Calculated properties

crystal, space group, case, functional, remark, result
Cu2O4Sr, "I4_1/a, tetragonal", -, DFT (PBEsol), -, net spin moment 0.00 μB per atom
GeO4Si, "P3_121, trigonal", "XPS Ge 3d signal, reference: germanium, in space group 227", DFT (r2SCAN), -, binding energy relative to the valence band maximum 28.78 eV; XPS chemical shift -0.58 eV; initial-state shift -2.20 eV; core-level shift due to final-state effects 1.62 eV
PdSe2TeY4, "P2/m, monoclinic", -, r²SCAN+rVV10, -, V/N 25.2 Å3/atom
Ga3Ir4Ti, "Pmma, orthorhombic", -, DFT (r2SCAN), -, DOS at the Fermi level (SOC included) 0.42 per eV per atom
YbCdGe, P-62m, holes, r²SCAN+SOC, "The undoped crystal's own electrons and holes change the coefficient by 10 μV/K or more up to 10²¹ per cm³ at 300 K, up to 10²¹ at 600 K and up to 10²¹ at 900 K, and the second set's often at heavier doping and lower temperature too. Those values, of which some even have their sign reversed, hang on the overlap, and on giving electrons and holes the same relaxation time. r2SCAN can close a real gap", thermoelectric power (TEP) at room temperature with doping of 1e+18 per cubic centimetre -109 μV K⁻¹; thermoelectric power (TEP) at room temperature with doping of 1e+19 per cubic centimetre -108 μV K⁻¹; thermoelectric power (TEP) at room temperature with doping of 1e+20 per cubic centimetre -104 μV K⁻¹; thermoelectric power (TEP) at room temperature with doping of 1e+21 per cubic centimetre -66 μV K⁻¹
Al3CuY2, "P3m1, trigonal", "(11-20) surface, thickness t = 6.6 Å", PET-OMat-S (machine-learned potential), -, surface energy 1.21 J/m2
Gd2O5PtRa, "P4/mbm, tetragonal", -, DFT (r2SCAN), -, n(Gd 5d) per atom summed over filled states 1.2; mean energy of the filled gadolinium 5d states measured from the valence band edge -3.30 eV; n(Gd 4f) per atom summed over filled states 7.1; mean energy of the filled gadolinium 4f states measured from the valence band edge -3.36 eV; n(Pt 5d) per atom summed over filled states 8.3; mean energy of the filled platinum 5d states measured from the valence band edge -2.49 eV
thortveitite-type Ge2O7Sc2, -, "Co_Ge defect, 1 out of 8", DFT (r2SCAN), -, total magnetic moment per cell 5 Bohr magnetons; maximum local spin moment 3.092 Bohr magnetons
Ca3Cu2Zn2As4, P-3m1, electrons, HSE06+SOC, -, maximum power factor per unit relaxation time (PF/τ) at room temperature 18 ×10¹⁰ W/(m K² s); maximum power factor per unit relaxation time (PF/τ) at 600 K 50 ×10¹⁰ W/(m K² s); maximum power factor per unit relaxation time (PF/τ) at 900 K 86 ×10¹⁰ W/(m K² s)
As2C2CrTi3, "P3m1, trigonal", "(10-10) surface, terminated by As (out of TiCrAs) over 2 Ti (out of Ti2As) and 2 C", DFT (r2SCAN), -, work function Φ 4.59 eV
a-SiO2-CaO-P2O5 (molar ratio 74.2:22.7:3.1), -, -, r²SCAN+rVV10, a learned potential made the glass, density 2.507 g/cm^3; E-modulus 61.077 GPa; mean cation coordination number 4.389; average nearest-neighbor bond length 1.840 angstrom; formation energy per atom (E_form) -3.023 eV atom⁻¹
C14H20N6NiS4, "P-1, triclinic", -, r²SCAN+rVV10, -, effective mass of holes at 2° to the a-axis 6.2 m_e